wurtzite-derived Zn3MoN4, temperature: 300 K by r²SCAN → 50% quantile of the κ_L-weighted phonon frequency distribution for a 100 nm grain size 94 cm-1, 90% quantile of the κ_L-weighted phonon frequency distribution for a 100 nm grain size 189 cm-1
La2Te2S (Cmc2_1), temperature: 300 K by r2SCAN+rVV10 → 50% quantile of the κ_L-weighted phonon frequency distribution for a 100 nm grain size 49 cm-1, 90% quantile of the κ_L-weighted phonon frequency distribution for a 100 nm grain size 103 cm-1
Ba3CuPtO6 (C2/c), temperature: 600 K by r²SCAN → 50% quantile of the κ_L-weighted phonon frequency distribution for a 100 nm grain size 58 cm-1, 90% quantile of the κ_L-weighted phonon frequency distribution for a 100 nm grain size 179 cm-1
BaZnTiSe4 (P4/nbm), temperature: 600 K by r2SCAN+rVV10 → 50% quantile of the κ_L-weighted phonon frequency distribution for a 100 nm grain size 40 cm-1, 90% quantile of the κ_L-weighted phonon frequency distribution for a 100 nm grain size 103 cm-1
Ca2PdNbO6 (P21/m), at 300 K by r²SCAN → 50% quantile of the κ_L-weighted phonon frequency distribution for a 100 nm grain size 88 cm-1, 90% quantile of the κ_L-weighted phonon frequency distribution for a 100 nm grain size 287 cm-1
Mn5GaSe8 (F-43m), temperature: 300 K by r²SCAN → 50% quantile of the κ_L-weighted phonon frequency distribution for a 100 nm grain size 47 cm-1, 90% quantile of the κ_L-weighted phonon frequency distribution for a 100 nm grain size 108 cm-1
YPSe2S2 (P-1), temperature: 600 K by r2SCAN+rVV10 → 50% quantile of the κ_L-weighted phonon frequency distribution for a 100 nm grain size 34 cm-1, 90% quantile of the κ_L-weighted phonon frequency distribution for a 100 nm grain size 109 cm-1
BeAs2 (P2_1/c), temperature: 600 K by r²SCAN → 50% quantile of the κ_L-weighted phonon frequency distribution for a 100 nm grain size 80 cm-1, 90% quantile of the κ_L-weighted phonon frequency distribution for a 100 nm grain size 168 cm-1
Na2AgAs (Cmcm), temperature: 300 K by r²SCAN → 50% quantile of the κ_L-weighted phonon frequency distribution for a 100 nm grain size 49 cm-1, 90% quantile of the κ_L-weighted phonon frequency distribution for a 100 nm grain size 131 cm-1
Bi2MnSe4 (C2/m), temperature: 300 K by r2SCAN+rVV10 → 50% quantile of the κ_L-weighted phonon frequency distribution for a 100 nm grain size 33 cm-1, 90% quantile of the κ_L-weighted phonon frequency distribution for a 100 nm grain size 109 cm-1
Ba4YMn3O12 (R-3m), at 300 K by r2SCAN+U → 50% quantile of the κ_L-weighted phonon frequency distribution for a 100 nm grain size 76 cm-1, 90% quantile of the κ_L-weighted phonon frequency distribution for a 100 nm grain size 243 cm-1
Ca2PtO4 (Cmmm), temperature: 600 K by r²SCAN → 50% quantile of the κ_L-weighted phonon frequency distribution for a 100 nm grain size 124 cm-1, 90% quantile of the κ_L-weighted phonon frequency distribution for a 100 nm grain size 254 cm-1
Bi2FeSnO6 (P21/c), at 300 K by r2SCAN+U → 50% quantile of the κ_L-weighted phonon frequency distribution for a 100 nm grain size 67 cm-1, 90% quantile of the κ_L-weighted phonon frequency distribution for a 100 nm grain size 286 cm-1
Sr2Mn2OSe2F2 (I4/mmm), temperature: 300 K by r²SCAN → 50% quantile of the κ_L-weighted phonon frequency distribution for a 100 nm grain size 83 cm-1, 90% quantile of the κ_L-weighted phonon frequency distribution for a 100 nm grain size 250 cm-1
InTaO4 (C2/m), at 300 K by r²SCAN → 50% quantile of the κ_L-weighted phonon frequency distribution for a 100 nm grain size 79 cm-1, 90% quantile of the κ_L-weighted phonon frequency distribution for a 100 nm grain size 305 cm-1
Mg3Mn2O8 (Cmce), temperature: 300 K by r2SCAN+U → 50% quantile of the κ_L-weighted phonon frequency distribution for a 100 nm grain size 102 cm-1, 90% quantile of the κ_L-weighted phonon frequency distribution for a 100 nm grain size 253 cm-1
stillwellite-type PrGeBO5 (P3_1), temperature: 600 K by r²SCAN → 50% quantile of the κ_L-weighted phonon frequency distribution for a 100 nm grain size 67 cm-1, 90% quantile of the κ_L-weighted phonon frequency distribution for a 100 nm grain size 607 cm-1
CoPO4 (Pnma), at 300 K by r2SCAN+U → 50% quantile of the κ_L-weighted phonon frequency distribution for a 100 nm grain size 92 cm-1, 90% quantile of the κ_L-weighted phonon frequency distribution for a 100 nm grain size 209 cm-1
Pd2SnO6 (C2/m), temperature: 600 K by r2SCAN+rVV10 → 50% quantile of the κ_L-weighted phonon frequency distribution for a 100 nm grain size 148 cm-1, 90% quantile of the κ_L-weighted phonon frequency distribution for a 100 nm grain size 254 cm-1
ZrGeTe4 (Cmc2_1), temperature: 300 K by r2SCAN+rVV10 → 50% quantile of the κ_L-weighted phonon frequency distribution for a 100 nm grain size 43 cm-1, 90% quantile of the κ_L-weighted phonon frequency distribution for a 100 nm grain size 81 cm-1
ZrNBr (R-3m), at 300 K by r2SCAN+rVV10 → 50% quantile of the κ_L-weighted phonon frequency distribution for a 100 nm grain size 94 cm-1, 90% quantile of the κ_L-weighted phonon frequency distribution for a 100 nm grain size 203 cm-1
BaMgPF (P4/nmm), at 600 K by r²SCAN → 50% quantile of the κ_L-weighted phonon frequency distribution for a 100 nm grain size 81 cm-1, 90% quantile of the κ_L-weighted phonon frequency distribution for a 100 nm grain size 233 cm-1
AlSiS (R-3m), at 600 K by r2SCAN+rVV10 → 50% quantile of the κ_L-weighted phonon frequency distribution for a 100 nm grain size 119 cm-1, 90% quantile of the κ_L-weighted phonon frequency distribution for a 100 nm grain size 205 cm-1
BiTiRuO6 (P312), at 300 K by r²SCAN → 50% quantile of the κ_L-weighted phonon frequency distribution for a 100 nm grain size 81 cm-1, 90% quantile of the κ_L-weighted phonon frequency distribution for a 100 nm grain size 305 cm-1
MnHf4(PO4)6 (R-3), temperature: 300 K by r2SCAN+U → 50% quantile of the κ_L-weighted phonon frequency distribution for a 100 nm grain size 56 cm-1, 90% quantile of the κ_L-weighted phonon frequency distribution for a 100 nm grain size 176 cm-1
BaZnOS (Cmcm), temperature: 300 K by r²SCAN → 50% quantile of the κ_L-weighted phonon frequency distribution for a 100 nm grain size 61 cm-1, 90% quantile of the κ_L-weighted phonon frequency distribution for a 100 nm grain size 218 cm-1
orthorhombic-I ZrO2 (Pbca), at 600 K by r²SCAN → 50% quantile of the κ_L-weighted phonon frequency distribution for a 100 nm grain size 111 cm-1, 90% quantile of the κ_L-weighted phonon frequency distribution for a 100 nm grain size 416 cm-1
Mg3InGaO6 (R3m), temperature: 600 K by r²SCAN → 50% quantile of the κ_L-weighted phonon frequency distribution for a 100 nm grain size 132 cm-1, 90% quantile of the κ_L-weighted phonon frequency distribution for a 100 nm grain size 326 cm-1
HfFeRuGe (F-43m), at 300 K by r²SCAN → 50% quantile of the κ_L-weighted phonon frequency distribution for a 100 nm grain size 105 cm-1, 90% quantile of the κ_L-weighted phonon frequency distribution for a 100 nm grain size 210 cm-1
MgSn2O5 (Cmcm), temperature: 600 K by r²SCAN → 50% quantile of the κ_L-weighted phonon frequency distribution for a 100 nm grain size 82 cm-1, 90% quantile of the κ_L-weighted phonon frequency distribution for a 100 nm grain size 326 cm-1
BaSeS2 (P-421m), at 300 K by r2SCAN+rVV10 → 50% quantile of the κ_L-weighted phonon frequency distribution for a 100 nm grain size 52 cm-1, 90% quantile of the κ_L-weighted phonon frequency distribution for a 100 nm grain size 95 cm-1
TlPt2Se3 (P-3m1), at 600 K by r²SCAN → 50% quantile of the κ_L-weighted phonon frequency distribution for a 100 nm grain size 31 cm-1, 90% quantile of the κ_L-weighted phonon frequency distribution for a 100 nm grain size 171 cm-1